{"compound": "Ti3Ni2In3", "space_group": "P-62m", "method": "r2SCAN", "width of the hyperbolic region [eV]": 0.00, "average interband contribution to Im(ε) in the 800–2500 nm range": 38}
{"compound": "trigonal Mg10ZnIn6", "space_group": "P-31m", "method": "r2SCAN", "width of the hyperbolic region [eV]": 0.00, "average interband contribution to Im(ε) in the 800–2500 nm range": 63}
{"compound": "monoclinic CsPdTe", "space_group": "C2/m", "method": "r²SCAN+rVV10", "width of the hyperbolic region [eV]": 1.53, "average interband contribution to Im(ε) in the 800–2500 nm range": 2.0}
{"compound": "tetragonal Ba2Ag3Ga4Al", "space_group": "P-4m2", "method": "r2SCAN", "width of the hyperbolic region [eV]": 0.00, "average interband contribution to Im(ε) in the 800–2500 nm range": 36}
{"compound": "hexagonal YbPdPb", "space_group": "P-62m", "method": "r2SCAN", "width of the hyperbolic region [eV]": 0.00, "average interband contribution to Im(ε) in the 800–2500 nm range": 35}
{"compound": "tetragonal Zr2Ni2Rh", "space_group": "P4/mbm", "method": "r2SCAN", "width of the hyperbolic region [eV]": 0.00, "average interband contribution to Im(ε) in the 800–2500 nm range": 38}
{"compound": "tetragonal TlCu2Se2", "space_group": "I4/mmm", "method": "r2SCAN", "width of the hyperbolic region [eV]": 0.23, "average interband contribution to Im(ε) in the 800–2500 nm range": 6.9}
{"compound": "CaLaRhCu", "space_group": "Amm2", "method": "r2SCAN", "width of the hyperbolic region [eV]": 0.00, "average interband contribution to Im(ε) in the 800–2500 nm range": 29}
{"compound": "rhombohedral NaCu4As2", "space_group": "R-3m", "method": "r2SCAN", "width of the hyperbolic region [eV]": 1.05, "average interband contribution to Im(ε) in the 800–2500 nm range": 7.6}
{"compound": "hexagonal Ti5Sn", "space_group": "P-62m", "method": "r2SCAN", "width of the hyperbolic region [eV]": 0.00, "average interband contribution to Im(ε) in the 800–2500 nm range": 39}
{"compound": "Au8GaGe2", "space_group": "P2/m", "method": "r2SCAN", "width of the hyperbolic region [eV]": 0.00, "average interband contribution to Im(ε) in the 800–2500 nm range": 54}
{"compound": "ScNiPtGa", "space_group": "P-6m2", "method": "r2SCAN", "width of the hyperbolic region [eV]": 0.00, "average interband contribution to Im(ε) in the 800–2500 nm range": 34}
{"compound": "CaCoSi", "space_group": "P4/nmm", "method": "r²SCAN+rVV10", "width of the hyperbolic region [eV]": 0.00, "average interband contribution to Im(ε) in the 800–2500 nm range": 19}
{"compound": "tetragonal Ca2Pd4Sn3Sb", "space_group": "P-4m2", "method": "r2SCAN", "width of the hyperbolic region [eV]": 0.00, "average interband contribution to Im(ε) in the 800–2500 nm range": 38}
{"compound": "tetragonal Ca2Ag3Zn4Al", "space_group": "P-4m2", "method": "r2SCAN", "width of the hyperbolic region [eV]": 0.00, "average interband contribution to Im(ε) in the 800–2500 nm range": 43}
{"compound": "monoclinic Sr3PtZn", "space_group": "P2_1/m", "method": "r2SCAN", "width of the hyperbolic region [eV]": 0.00, "average interband contribution to Im(ε) in the 800–2500 nm range": 21}
{"compound": "Ag5Se2S", "space_group": "Imm2", "method": "r2SCAN", "width of the hyperbolic region [eV]": 0.00, "average interband contribution to Im(ε) in the 800–2500 nm range": 6.8}
{"compound": "hexagonal Mg14ZrNi", "space_group": "P-6m2", "method": "r2SCAN", "width of the hyperbolic region [eV]": 0.00, "average interband contribution to Im(ε) in the 800–2500 nm range": 69}
{"compound": "orthorhombic MoRuRhPt", "space_group": "Pmmm", "method": "r2SCAN", "width of the hyperbolic region [eV]": 0.00, "average interband contribution to Im(ε) in the 800–2500 nm range": 71}
{"compound": "Sc6Pd5Ag", "space_group": "Immm", "method": "r2SCAN", "width of the hyperbolic region [eV]": 0.00, "average interband contribution to Im(ε) in the 800–2500 nm range": 9.7}
{"compound": "tetragonal MgAu2Zn4", "space_group": "P4_2/mnm", "method": "r2SCAN", "width of the hyperbolic region [eV]": 0.00, "average interband contribution to Im(ε) in the 800–2500 nm range": 49}
{"compound": "orthorhombic SrAg3Al", "space_group": "Cmcm", "method": "r2SCAN", "width of the hyperbolic region [eV]": 0.00, "average interband contribution to Im(ε) in the 800–2500 nm range": 47}
{"compound": "Mg2HfZr3N6", "space_group": "C2/m", "method": "r2SCAN", "width of the hyperbolic region [eV]": 0.00, "average interband contribution to Im(ε) in the 800–2500 nm range": 2.1}
{"compound": "monoclinic BaMg9Al3", "space_group": "C2/m", "method": "r2SCAN", "width of the hyperbolic region [eV]": 0.00, "average interband contribution to Im(ε) in the 800–2500 nm range": 69}